At the r2SCAN level, ScAgBaS3 (Cmcm, orthorhombic) shows an avg. Bader vol. (Ag) of 18.1 Å3, an avg. Bader vol. (Ba) of 25.8 Å3, an avg. Bader vol. (Sc) of 10.7 Å3 and an avg. Bader vol. (S) of 27.5 Å3.

At the r2SCAN level, Zn2Pt2Ni5 (P-1, triclinic) shows a magnitude of m_s(Pt) with SOC of 0.18 μ_B and a net μ_spin (SOC) of 3.03 μB per formula unit.

At the r2SCAN level, Ba3Ge6O12N2 (P-3, trigonal) (at 300 K) shows a lattice component of thermal conductivity (κ_l) of 1.8 W/m·K, a lattice thermal conductivity without isotope scattering of 1.8 W/m·K, a κ_L at 100 nm grain size of 1.5 W/m·K, a lattice thermal diffusivity of 0.86 mm²/s, a constant-volume heat capacity of 2.05 MJ/(m³ K) and a heat-capacity-weighted mean anharmonic linewidth relative to frequency (%) of 2.6.

According to r2SCAN+rVV10 with HSE06 band edges, interstitial Sb in ZnSnSb2 (I-42d) (in the growth that favours it most) (remark: further charges may be stable) has a midgap formation energy of 2.54 eV.

According to r2SCAN, a random substitutional alloy of (Ga0.9375Sb0.0625)2O3 (C2/m, monoclinic) has a heat of mixing of 37.9 meV per atom, a ΔH_mix/[x(1 − x)] of 1.616 eV per shared site, a mass per unit volume of 5.93 g/cm^3 and a volume in excess of the Vegard's law prediction of 0.3 %.

According to r2SCAN, Hf3Fe2Si3 (Cmcm) has a volume per atom of 15 Å³/atom.

According to PET-OMat-S (machine-learned potential), Ga2Hg2Sr (P4/nmm, tetragonal) (+1% biaxial strain in the (110) plane) has an E_strain of 0.885 meV per atom and an average in-plane normal stress (+ tensile, − compressive) of 0.570 GPa.

At the WC level, Bi2CaF8 (101) (I4/mmm, tetragonal) (10.0 Å film) shows a surface electron affinity χ of 3.5 eV.